DFT results

Q: What does r²SCAN+U give for Sr2Ca6Mn8O21 (P1)?
A: The formation energy is -2.52 eV/atom.

Task: estimate the HSE06 result for MoCrNb$_{4}$B$_{4}$ (P4/m, no. 83) (remark: doubtful: it includes the strain energy of another functional's geometry).
Answer: formation energy -0.69 eV/atom

Task: estimate the GGA-PBEsol result for Sr$_{3}$Li$_{4}$Ge$_{2}$N$_{6}$ (C2/m, no. 12).
Answer: formation energy -0.68 eV/atom

Task: estimate the r²SCAN result for Tb$_{5}$AsS$_{5}$ (C2/m, no. 12).
Answer: formation energy -2.29 eV/atom

Task: estimate the MS-B86bl result for Ca4PBiBrCl (P2/m).
Answer: formation energy -1.43 eV/atom

Task: estimate the r²SCAN result for PtPdCd$_{2}$Ca (Cmcm, no. 63).
Answer: formation energy -0.55 eV/atom

Q: What does r²SCAN give for Au$_{5}$TiMg$_{4}$ (Pmmm, no. 47)?
A: The formation energy is -0.57 eV/atom.

Task: estimate the r²SCAN+rVV10 result for MnSr$_{2}$Te$_{3}$ (Pnma, no. 62).
Answer: formation energy -1.51 eV/atom

Task: estimate the LDA result for C$_{3}$Ge$_{2}$Si (P3m1, no. 156).
Answer: formation energy 0.18 eV/atom

Q: What does r²SCAN+U give for Am$_{4}$Cr$_{3}$MgO$_{12}$ (P$\bar{1}$, no. 2)?
A: The formation energy is -2.94 eV/atom.

Task: estimate the r²SCAN result for Au$_{4}$Sr$_{2}$Ge$_{3}$As (P$\bar{4}$m2, no. 115).
Answer: formation energy -0.52 eV/atom

Task: estimate the r²SCAN result for Sr8In2Al (Immm).
Answer: formation energy -0.22 eV/atom

Experiment gives SrMoO3 (Pm-3m) a formation enthalpy of -306 kcal/mol (298 K).
Q: What does r²SCAN+U give for strontium molybdenum trioxide (P2$_{1}$/m, no. 11)?
A: The formation energy is -2.63 eV/atom.

Task: estimate the r²SCAN result for AlIn$_{3}$Pt$_{2}$ (Ibam, no. 72).
Answer: formation energy -0.68 eV/atom

Task: estimate the GGA-PBEsol result for ZnMgSi (P4$_{2}$/mmc, no. 131) (1 + 1 superlattice).
Answer: formation energy 0.00 eV/atom

Task: estimate the r²SCAN+rVV10 result for AuSbI$_{4}$ (C2/c, no. 15).
Answer: formation energy -0.17 eV/atom